Computed values

We ran r²SCAN on hexagonal EuCo₂Al₉ (P6/mmm) and found that its second-order elastic constant C11 is 173 GPa, its second-order elastic constant C12 is 62.0 GPa, its second-order elastic constant C13 is 46.6 GPa, its second-order elastic constant C33 is 175 GPa and its second-order elastic constant C44 is 78.1 GPa. When tetragonal Pt₄CuZn₅ (P4/mmm) is calculated with r²SCAN, the second-order elastic constant C11 is 283 GPa, the second-order elastic constant C12 is 112 GPa, the second-order elastic constant C13 is 162 GPa, the second-order elastic constant C33 is 192 GPa, the second-order elastic constant C44 is 88.3 GPa and the second-order elastic constant C66 is 66.4 GPa. We ran r²SCAN+rVV10 on monoclinic MoO₃ (molybdic anhydride) (Pc) (remark: elastically unstable) and found that its second-order elastic constant C11 is 54.9 GPa, its second-order elastic constant C12 is -10.7 GPa, its second-order elastic constant C13 is 41.2 GPa, its second-order elastic constant C22 is 113 GPa, its second-order elastic constant C23 is 55.0 GPa and its second-order elastic constant C33 is 194 GPa. When CuAu-ordered InAlAs₂ (P-4m2) is calculated with r²SCAN+rVV10, the second-order elastic constant C11 is 124 GPa, the second-order elastic constant C12 is 29.6 GPa, the second-order elastic constant C13 is 52.8 GPa, the second-order elastic constant C33 is 98.4 GPa, the second-order elastic constant C44 is 46.3 GPa and the second-order elastic constant C66 is 23.8 GPa. We ran r²SCAN on monoclinic Ca₃RhC₄ (C2/m) and found that its second-order elastic constant C44 is 46.0 GPa, its second-order elastic constant C55 is 36.4 GPa, its second-order elastic constant C66 is 9.9 GPa, its second-order elastic constant C15 is -46.7 GPa, its second-order elastic constant C25 is 7.6 GPa and its second-order elastic constant C35 is 15.9 GPa. When tetragonal MgMnGaO₄ (P4₁22) is calculated with r²SCAN+U and HSE06, the second-order elastic constant C11 is 350 GPa, the second-order elastic constant C12 is 91.2 GPa, the second-order elastic constant C13 is 127 GPa, the second-order elastic constant C33 is 240 GPa, the second-order elastic constant C44 is 100 GPa and the second-order elastic constant C66 is 60.1 GPa. When monoclinic GeTeSe (C2/m) is calculated with r²SCAN+rVV10 (remark: elastically unstable), the second-order elastic constant C44 is 1.9 GPa, the second-order elastic constant C55 is 9.6 GPa, the second-order elastic constant C66 is 1.5 GPa, the second-order elastic constant C15 is 1.9 GPa, the second-order elastic constant C25 is 7.1 GPa and the second-order elastic constant C35 is 0.3 GPa. We ran r²SCAN+U on RbFeCr2O8 (Pnma) and found that its second-order elastic constant C11 is 47.1 GPa, its second-order elastic constant C12 is 17.9 GPa, its second-order elastic constant C13 is 11.8 GPa, its second-order elastic constant C22 is 125 GPa, its second-order elastic constant C23 is 29.4 GPa and its second-order elastic constant C33 is 53.8 GPa. We ran r²SCAN+U on rhombohedral MgCoF₆ (R-3) and found that its second-order elastic constant C15 is -8.3 GPa. We ran r²SCAN on triclinic Sr₄(BO₃)₂(O₂) (P-1) and found that its second-order elastic constant C45 is -1.1 GPa, its second-order elastic constant C46 is 1.7 GPa and its second-order elastic constant C56 is -0.4 GPa. When monoclinic BaAgZnF₇ (P2₁/c) is calculated with r²SCAN, the second-order elastic constant C46 is -6.5 GPa. We ran r²SCAN+rVV10 on monoclinic C₁₂H₁₂BrP (C2/m) and found that its second-order elastic constant C44 is 1.3 GPa, its second-order elastic constant C55 is 6.1 GPa, its second-order elastic constant C66 is 2.6 GPa, its second-order elastic constant C15 is -2.2 GPa, its second-order elastic constant C25 is -1.1 GPa and its second-order elastic constant C35 is 4.4 GPa. When cubic NbW₂Mo (F-43m) is calculated with r²SCAN, the second-order elastic constant C11 is 482 GPa, the second-order elastic constant C12 is 168 GPa and the second-order elastic constant C44 is 101 GPa. We ran r²SCAN on NiInGa (F-43m) and found that its second-order elastic constant C11 is 159 GPa, its second-order elastic constant C12 is 76.9 GPa and its second-order elastic constant C44 is 35.7 GPa. When monoclinic Ti₆C₃ON₂ (C2/m) is calculated with r²SCAN, the second-order elastic constant C11 is 532 GPa, the second-order elastic constant C12 is 133 GPa, the second-order elastic constant C13 is 135 GPa, the second-order elastic constant C22 is 526 GPa, the second-order elastic constant C23 is 150 GPa and the second-order elastic constant C33 is 517 GPa. When CuScSnSe3 (P21/m) is calculated with r²SCAN, the second-order elastic constant C11 is 81.7 GPa, the second-order elastic constant C12 is 15.2 GPa, the second-order elastic constant C13 is 27.2 GPa, the second-order elastic constant C22 is 91.9 GPa, the second-order elastic constant C23 is 27.7 GPa and the second-order elastic constant C33 is 72.8 GPa. When orthorhombic Mg₃Zr₁₃ (Amm2) is calculated with r²SCAN, the second-order elastic constant C11 is 135 GPa, the second-order elastic constant C12 is 47.5 GPa, the second-order elastic constant C13 is 54.4 GPa, the second-order elastic constant C22 is 146 GPa, the second-order elastic constant C23 is 52.6 GPa and the second-order elastic constant C33 is 133 GPa. When SrZn2O3 (Immm) is calculated with r²SCAN, the second-order elastic constant C11 is 193 GPa, the second-order elastic constant C12 is 85.4 GPa, the second-order elastic constant C13 is 75.0 GPa, the second-order elastic constant C22 is 200 GPa, the second-order elastic constant C23 is 126 GPa and the second-order elastic constant C33 is 258 GPa. When MnNb3Se6 (P6322) is calculated with r²SCAN, the second-order elastic constant C11 is 162 GPa, the second-order elastic constant C12 is 46.7 GPa, the second-order elastic constant C13 is 29.7 GPa, the second-order elastic constant C33 is 86.1 GPa and the second-order elastic constant C44 is 35.8 GPa. We ran r²SCAN+U on monoclinic NaMnF₄ (P2₁/c) and found that its second-order elastic constant C11 is 70.0 GPa, its second-order elastic constant C12 is 45.9 GPa, its second-order elastic constant C13 is 33.2 GPa, its second-order elastic constant C22 is 81.5 GPa, its second-order elastic constant C23 is 46.0 GPa and its second-order elastic constant C33 is 95.5 GPa.